Crystal; Space group; Case; Functional; Remark; Result
Y2NiRh; P4/mmm; -; DFT-r2SCAN; -; "imaginary part of the dielectric constant due to interband transitions at 3 eV 10; imaginary part of the dielectric constant due to interband transitions at 5 eV 9.3"
InPtF6; P-1, triclinic; -; DFT-r2SCAN; -; mean Pt spin moment together with the spin it induces in its surroundings 1 μB
Pd2Mn3; Cmcm, orthorhombic; -; r2SCAN+rVV10; -; "highest magnetic moment on any atom 4.04 μB; spontaneous magnetization 0.00 T; absolute value of the spin polarization at E_F 0.00 %; magnetic energy difference ΔE = E_other − E_FM (lowest-energy other order) -196 meV per magnetic atom"
Y2CrN; R-3m; +1.5% biaxial strain in the (0001) plane; DFT-HSE06; without LO-TO splitting; highest optical phonon frequency at Γ 345 cm-1
Mo0.048Pt0.952S2; P-3m1, trigonal; configurationally random alloy; DFT-HSE06; -; computed electronic band gap 1.09 eV
Pd6HfY; Fm-3m, cubic; (110) slab; DFT-r2SCAN; -; specific surface energy 1.84 J/m2
PtCo8; I4/mmm, tetragonal; cell parameters taken from Co8Ni; PBEsol+DMFT; -; "largest long-lived d-shell local moment in the paramagnetic state 0.695 μB; highest instantaneous on-site magnetic moment of the d electrons 1.601 μB; m*/m_band 2.077"
KGeH2F8; P-1, triclinic; -; DFT-r2SCAN; -; "n-type DOS effective mass 11 m_e; conduction-band effective DOS at room temperature 9.4e+20 per cm³; hole effective mass 40 m_e; hole density-of-states effective mass 20 m_e; effective density of states at the valence band edge at room temperature 2.3e+21 per cm³; separation of the two highest valence bands in the VBM spin channel 0.10 eV"
Ba2TeSe; Pmmn; -; r2SCAN+rVV10; -; "n-type DOS effective mass 0.89 m_e; conduction-band effective DOS at room temperature 2.1e+19 per cm³; gap to the next-higher conduction band 0.00 eV; hole effective mass 0.72 m_e; hole density-of-states effective mass 1.0 m_e; effective density of states at the valence band edge at room temperature 2.7e+19 per cm³"
CaZnC2O6; R-3, rhombohedral; La_Ca defect; r2SCAN with HSE06 band edges; -; "zero-phonon line (ZPL) for hole capture at q = -1 4.90 eV; relaxation energy for hole capture in charge state -1 1.73 eV; average phonon energy for hole capture in charge state -1 92 meV; classical NMP hole-capture barrier (initial charge state -1) 1.46 eV; emission maximum assuming radiative hole capture by a center of charge -1 3.18 eV; luminescence band width at room temperature for capture of a hole by the defect with charge -1 0.97 eV"
VCuKCl6; C2, monoclinic; -; r2SCAN+SOC; -; spin part of the magnetisation 0.05 T
HP1-silicon disulfide; P21/c, monoclinic; -; DFT-r2SCAN; -; bulk modulus B 12 GPa
MnPbCl6; C2/c, monoclinic; -; DFT-HSE06; -; "computed E_g^dir 2.01 eV; computed fundamental gap including spin–orbit effects 1.94 eV"
inverse spinel copper(II) gallate; Imma, orthorhombic; -; DFT-r2SCAN; -; "Cu 3d electron count per atom (filled states) 9.2; occupied Cu 3d band centre relative to the VBM -2.42 eV; Ga 4s electron count per atom (filled states) 0.5; occupied Ga 4s band centre relative to the VBM -7.29 eV; Ga 4p electron count per atom (filled states) 0.7; occupied Ga 4p band centre relative to the VBM -5.23 eV"
CoIr7; Fm-3m; -; DFT-r2SCAN; -; "G-modulus 213 GPa; Young's modulus 531 GPa; Poisson's ratio 0.25; mass per unit volume 20.9 g/cm³; bulk modulus −V(∂P/∂V) 349 GPa; A^U 0.24"
AlCoLa2O6; R-3, rhombohedral; -; r2SCAN+U; -; "electron eff. mass (ab plane) 1.5 m_e; conduction-band effective mass along c 1.4 m_e"